Computed values

Calculations on lutetium copper lead selenide (LuCuPbSe3) (space group Cmcm, no. 63) with WC yield a unit cell volume (24 atoms) of 549.7 Å³.
Calculations on scandium carbide (Sc3C2) (space group C2/m, no. 12) with PET-MAD-S 1.6 (machine-learned potential) (remark: doubtful: it relaxed to a cell whose proportions differ from the given one's by over 8%) yield a conventional cell volume of 154.7 Å³, a number of atoms in the cell of 10 and a volume per atom of 15.47 Å³.
With DFT (LDA), we obtain for Ba2PtCuZn6 intermetallic (space group R-3m, no. 166) a unit cell volume (hexagonal axes, 30 atoms) of 605.3 Å³.
With DFT (r2SCAN), we obtain for calcium palladium hydride (CaPdH2) (space group P4/mmm, no. 123) a cell volume (4 atoms) of 48.00 Å³ and a volume per atom of 12.00 Å³.